First-principles data

Calculations on Y2Rh3Ir2B4 (Fmmm) with r2SCAN yield a density of states at the Fermi level of 0.29 per eV per atom. With r2SCAN, we obtain for Mn4Pd5Au (C2/m) a density of states at the Fermi level of 0.18 per eV per atom. With r2SCAN, we obtain for Mg2SbSe (R-3m) a density of states at the Fermi level of 0.26 per eV per atom. Calculations on Ag4Au (C2/m) with r2SCAN yield a density of states at the Fermi level of 0.25 per eV per atom. With r2SCAN, we obtain for AuSn2 (R-3m) a density of states at the Fermi level of 0.42 per eV per atom. Calculations on Sc4SnGeN (Cmcm) with r2SCAN yield a density of states at the Fermi level of 0.71 per eV per atom. With r2SCAN, we obtain for NbVFe2Sb2 (Pm) a density of states at the Fermi level of 0.011 per eV per atom. With r2SCAN, we obtain for Ca3Au4In (R-3m) a density of states at the Fermi level of 0.40 per eV per atom. Calculations on Mn2GaSe4 (Fd-3m) with r2SCAN yield a density of states at the Fermi level of 0.29 per eV per atom. With r2SCAN, we obtain for Pd3CuAl (Cmcm) a density of states at the Fermi level of 0.27 per eV per atom. With r2SCAN+U, we obtain for SrCu2GaF8 (P-1) a density of states at the Fermi level of 0.47 per eV per atom. With r2SCAN, we obtain for MgTaNi14 (P4/mmm) a density of states at the Fermi level of 0.91 per eV per atom. With r2SCAN, we obtain for RbIrCdIn2 (P4/mmm) a density of states at the Fermi level of 0.19 per eV per atom. With r2SCAN+rVV10, we obtain for Sr3Rh2Bi4 (C2/m) a density of states at the Fermi level of 0.42 per eV per atom. With r2SCAN, we obtain for tetragonal Mn2NiGa (I-4m2) a density of states at the Fermi level of 0.64 per eV per atom. Calculations on NiAu2Zn4 (I4/mmm) with r2SCAN yield a density of states at the Fermi level of 0.36 per eV per atom. With r2SCAN+rVV10, we obtain for Ni2CoS6 (C2/m) a density of states at the Fermi level of 0.27 per eV per atom. With r2SCAN, we obtain for Hf4CuC2 (Cmcm) a density of states at the Fermi level of 0.40 per eV per atom. With r2SCAN, we obtain for Ca2Rh5InB2 (P4/mbm) a density of states at the Fermi level of 0.32 per eV per atom. Calculations on La11Mg9Ag4 (Cmmm) with r2SCAN yield a density of states at the Fermi level of 0.91 per eV per atom. Calculations on Ir2ZnSn2 (Immm) with r2SCAN yield a density of states at the Fermi level of 0.38 per eV per atom. With r2SCAN, we obtain for Ti6Pt5Ga (C2/m) a density of states at the Fermi level of 0.59 per eV per atom. With r2SCAN+rVV10, we obtain for AgPtTe4 (P2/m) a density of states at the Fermi level of 0.41 per eV per atom. With r2SCAN, we obtain for Zr3Ni3PdAs4 (Pm) a density of states at the Fermi level of 0.17 per eV per atom.